formula	space group	case	method	result
tetragonal PtTa	P4/mmm	-	BEEF-vdW	lowest ω_opt(Γ) (< 0 if imaginary) 112.1 1/cm
rhombohedral GeSn2S6	R-3	-	rVV10	lowest ω_opt(Γ) (< 0 if imaginary) 65.85 1/cm
RbAgF6	R-3m	at 1.5 GPa	DFT-PBEsol	lowest ω_opt(Γ) (< 0 if imaginary) -50.77 1/cm; mean high-frequency relative permittivity 2.876; long-wavelength refractive index n∞ averaged over polarisation directions 1.696
trigonal YLa2O3	P-3m1	-1.2% biaxial strain in the (0001) plane	DFT-HSE06	lowest ω_opt(Γ) (< 0 if imaginary) 102.8 1/cm
Mg2CdZnO4	P4mm	-	DFT-PBEsol	lowest ω_opt(Γ) (< 0 if imaginary) 91.84 1/cm; mean high-frequency relative permittivity 4.553; long-wavelength refractive index n∞ averaged over polarisation directions 2.134; double refraction (ne − no) -0.096
orthorhombic SnPb	Pmna	-	DFT-r2SCAN	lowest ω_opt(Γ) (< 0 if imaginary) 10.86 1/cm
NbSi2C3	P3m1	-	DFT-PBEsol	lowest ω_opt(Γ) (< 0 if imaginary) 72.76 1/cm
tetragonal AlGa2In2As5	I-4m2	+1.6% biaxial strain in the (001) plane, other dimensions held	PET-OMat-S (machine-learned potential)	lowest ω_opt(Γ) (< 0 if imaginary) 47.49 1/cm